| Formula | Symmetry | System | Functional | Result | experiment |
|---|---|---|---|---|---|
| rock-salt ZrN | Fm-3m | - | r2SCAN with the coupling to phonons | Sommerfeld coefficient γ in r2SCAN 2.82 mJ/(mol K²) | Sommerfeld coefficient 2.66 mJ/(mol K²) (nearly stoichiometric composition) |
| Zn2GeF8 | C2/m | - | r2SCAN | vibrational entropy (50 K) 19 J/(mol K); vibrational entropy (100 K) 66 J/(mol K); vibrational entropy (200 K) 168 J/(mol K); vibrational entropy (298 K) 251 J/(mol K); vibrational entropy (600 K) 424 J/(mol K); vibrational entropy (1000 K) 559 J/(mol K) | - |
| Mn₃O₄F₂ | P-1 | - | r2SCAN+U | energy above hull 42 meV/atom; states at Fermi level 0.02 per eV per atom; unenhanced Sommerfeld coefficient 0.54 mJ/(mol K²); density 4.76 g/cm³ | - |
| Nb2AsP | Pc | - | r2SCAN | mean linear thermal expansion coefficient at 300 K 5.977 10⁻⁶/K; mean Grüneisen parameter at 300 K 1.481; heat capacity at constant pressure at 300 K 89.56 J/(mol K); entropy at 298.15 K 97.96 J/(mol K) | - |
| SrLa₅In₄ | P4/mmm | - | r2SCAN | energy above hull 90 meV/atom; cohesive energy 3.58 eV/atom; states at Fermi level 0.48 per eV per atom; unenhanced Sommerfeld coefficient 11.3 mJ/(mol K²); density 5.94 g/cm³ | - |
| Ca₅ZnO₆ | C2/m | element: Zn | PBEsol, harmonic | ratio of the lowest phonon gap's upper edge to its lower (1 if there is no gap) by PBEsol 1; zero-point energy by PBEsol 51.7 meV per atom; vibrational entropy at 298 K by PBEsol 271 J/(mol K); mean frequency of Zn's vibrations by PBEsol 96 cm⁻¹; mean force constant of Zn by PBEsol 57 N/m; root-mean-square displacement of Zn along one axis at 0 K by PBEsol 0.0593 Å | - |
| Er₃NiAl₃Ge₂ | P-62m | - | r2SCAN | vibrational entropy (50 K) 25.2 J/(mol K); vibrational entropy (100 K) 92.7 J/(mol K); vibrational entropy (200 K) 210.6 J/(mol K); vibrational entropy (298 K) 291.6 J/(mol K); vibrational entropy (600 K) 442.8 J/(mol K); vibrational entropy (1000 K) 556.2 J/(mol K) | - |
| MgCd2S3 | P-3m1 | - | PBEsol | lowest optical phonon at the zone centre (negative if imaginary) 78.31 cm⁻¹; mean linear thermal expansion coefficient at 300 K 16.98 10⁻⁶/K; thermal expansion coefficient across the c axis at 300 K 16.54 10⁻⁶/K; thermal expansion coefficient along the c axis at 300 K 17.87 10⁻⁶/K; mean Grüneisen parameter at 300 K 2.041; heat capacity at constant pressure at 300 K 145.14 J/(mol K) | - |
| Rb3NpV2Se6 | C2/m | - | r2SCAN+rVV10 | energy above hull 34 meV/atom; cohesive energy 4.16 eV/atom; states at Fermi level 0.58 per eV per atom; unenhanced Sommerfeld coefficient 16.6 mJ/(mol K²); density 5.51 g/cm³; formation energy with spin-orbit coupling -1.362 eV/atom | - |
| Hf₂FeIr | Fm-3m | - | PBEsol+DMFT | electronic heat capacity coefficient γ 23.884 mJ/(mol K²) | - |
| NiTe | R-3m | +2% [1-100] uniaxial strain, lateral dimensions fixed | PBEsol+DMFT | electronic heat capacity coefficient γ 4.094 mJ/(mol K²) | - |
| IrNi₆Ag | P4/mmm | - | PBEsol+DMFT | electronic heat capacity coefficient γ 44.624 mJ/(mol K²) | - |
| YThPt₆ | P4/mmm | - | r2SCAN | energy above hull 0.0 meV/atom; cohesive energy 6.64 eV/atom; states at Fermi level 0.37 per eV per atom; unenhanced Sommerfeld coefficient 6.96 mJ/(mol K²); density 17.25 g/cm³; formation energy with spin-orbit coupling -1.077 eV/atom | - |
| Ni₈Ge | I4/mmm | - | PBEsol+DMFT | electronic heat capacity coefficient γ 78.471 mJ/(mol K²) | - |
| Y₂RuSn₂ | C2/m | - | r2SCAN | energy above hull 15 meV/atom; cohesive energy 4.91 eV/atom; states at Fermi level 0.46 per eV per atom; unenhanced Sommerfeld coefficient 5.45 mJ/(mol K²); density 7.09 g/cm³; formation energy with spin-orbit coupling -0.702 eV/atom | - |
| HfZr₂Ni₄As₄ | Pm | - | r2SCAN | energy above hull 32 meV/atom; cohesive energy 5.18 eV/atom; states at Fermi level 0.18 per eV per atom; unenhanced Sommerfeld coefficient 4.7 mJ/(mol K²); density 8.44 g/cm³; formation energy with spin-orbit coupling -0.831 eV/atom | - |
| LaMg₃Pd₂ | P6/mmm | - | r2SCAN | energy above hull 20 meV/atom; cohesive energy 3.46 eV/atom; states at Fermi level 0.62 per eV per atom; unenhanced Sommerfeld coefficient 8.76 mJ/(mol K²); density 5.51 g/cm³ | - |
| HfWNbC3 | I4mm | - | PBEsol+DMFT | electronic heat capacity coefficient γ 5.466 mJ/(mol K²) | - |
| TiCoIrGa | F-43m | - | r2SCAN | energy above hull 0.0 meV/atom; cohesive energy 5.57 eV/atom; states at Fermi level 0.30 per eV per atom; unenhanced Sommerfeld coefficient 2.88 mJ/(mol K²); density 11.32 g/cm³; formation energy with spin-orbit coupling -0.716 eV/atom | - |
| Pd₈PtAl₂ | C2/m | - | r2SCAN | energy above hull 27 meV/atom; cohesive energy 4.63 eV/atom; states at Fermi level 0.77 per eV per atom; unenhanced Sommerfeld coefficient 19.9 mJ/(mol K²); density 11.33 g/cm³; formation energy with spin-orbit coupling -0.476 eV/atom | - |
| Mg₃IrGa₃Ge₂ | P-62m | - | r2SCAN | energy above hull 39 meV/atom; cohesive energy 3.50 eV/atom; states at Fermi level 0.38 per eV per atom; unenhanced Sommerfeld coefficient 8.10 mJ/(mol K²); density 6.53 g/cm³; formation energy with spin-orbit coupling -0.320 eV/atom | - |
| Rh₂CuAl | P4/mmm | - | PBEsol+DMFT | electronic heat capacity coefficient γ 12.684 mJ/(mol K²) | - |
| La₂OSe₂ | P2₁/c | - | r2SCAN | vibrational entropy (50 K) 21.5 J/(mol K); vibrational entropy (100 K) 65.5 J/(mol K); vibrational entropy (200 K) 133.0 J/(mol K); vibrational entropy (298 K) 178.5 J/(mol K); vibrational entropy (600 K) 262.5 J/(mol K); vibrational entropy (1000 K) 325.5 J/(mol K) | - |
| Ba₃Mg₂Au₄Zn₂ | P-3m1 | - | r2SCAN | energy above hull 49 meV/atom; cohesive energy 2.95 eV/atom; states at Fermi level 0.59 per eV per atom; unenhanced Sommerfeld coefficient 15.3 mJ/(mol K²); density 7.43 g/cm³; formation energy with spin-orbit coupling -0.577 eV/atom | - |